| crystal | space group | case | functional | remark | result | observed |
|---|---|---|---|---|---|---|
| inverse spinel Zn2SnO4 | Imma | O vacancy, site 8h at 0 0.02 0.23 | r2SCAN with HSE06 band edges | further charges may be stable | PL band width W(300 K) for hole capture by the +1 state 0.58 eV | - |
| Ca₂TaPt₃Ge₄ | #115 | - | DFT (r2SCAN) | - | DOS at the Fermi level (SOC included) 0.37 per eV per atom | - |
| KNbS₂ | #194 | Br_S defect | r2SCAN with HSE06 band edges | - | charge-state transition level (1+/0) referenced to the VBM 0.85 eV; charge-state transition level (1+/0) under the CBM 0.44 eV | - |
| GaAs | - | Zn migration by the interstitial mechanism, zinc-blende, charge 0 | RPA+ on r2SCAN's orbitals | - | activation energy for 3D migration 1.24 eV | - |
| V₃CrIr₄ | #65 | - | DFT (r2SCAN) | - | intensity reflection coefficient at 450 nm 62 %; intensity reflection coefficient at 550 nm 61 %; intensity reflection coefficient at 633 nm 60 %; intensity reflection coefficient at 650 nm 59 % | - |
| α-samarium(III) sulfide | - | no spin | hybrid DFT (HSE06) | 4f levels left out | calculated bandgap 1.49 eV | Sm2S3 (orthorhombic, Pnma): band gap 1.71 eV |
| CdCN2 | R-3m | +0.5% biaxial strain in the (0001) plane | DFT (r2SCAN) | - | minimum optical phonon frequency ω_min at the Γ point (imaginary modes negative) 191.7 cm⁻¹; one-third of the trace of the high-frequency dielectric tensor 4.136; directionally averaged long-wavelength refractive index 2.034; Δn (ne − no) 0.644 | - |
| Zr₂Ru₆C | #225 | - | DFT (r2SCAN) | - | nearest-neighbour bond length d(Ru–C) 2.05 Å; nearest-neighbour bond length d(Zr–Ru) 2.82 Å | - |
| C₃₆H₄₂Cr | #5 | - | r2SCAN+rVV10 | - | C44 6.8 GPa; C55 4.6 GPa; C66 7.1 GPa; C15 0.9 GPa; C25 -1.8 GPa; C35 -4.7 GPa | - |
| CaYPd₂ | #123 | - | DFT (r2SCAN) | - | DOS(EF) 0.49 per eV per atom | - |
| Cu2MgTe2 | P-3m1 | - | HSE06 with spin-orbit coupling | - | calculated bandgap 0.74 eV | - |
| Pb₅Zr₄TiO₁₅ (PZT 80/20) | #8 | Bi_Pb defect, site 2a at -0.0 0 0.41, in the growth that favours it most | r2SCAN with HSE06 band edges | - | defect formation energy E^f for a mid-gap Fermi level -0.15 eV | - |